* Al2O3-Sc2O3-SiO2 glass (molar ratio 61.5:22:16.5): a learned potential volumetric mass density 3.093 g/cm^3, atomic density (N) 84.479 atoms/nm³, mean coordination number (CN) of cations 4.753
* orthorhombic Rb2Ce2S5 (rubidium cerium sulfide) (Cmce): r2SCAN+rVV10 ρ_calc 4.29 g/cm^3, decomposition energy ΔEd (compound minus competing phases) 34 meV per atom, crystal binding energy relative to isolated atoms 4.75 eV atom⁻¹
* rhombohedral RbTlSe (rubidium thallium selenide) (R3m): r²SCAN ρ_calc 5.420 g/cm^3, avg. NN distance rNN 3.118 Å, lattice parameter along the a axis 4.587 Å, cell parameter along the c axis 18.61 Å, avg. NN distance at the Se site (6 neighbors) 3.177 Å
* V12AuGa3 (Pmmm): r²SCAN ρ_calc 7.54 g/cm^3, decomposition energy ΔEd (compound minus competing phases) 20 meV per atom, crystal binding energy relative to isolated atoms 4.47 eV atom⁻¹, electronic density of states at the Fermi level N(EF) 0.95 per eV per atom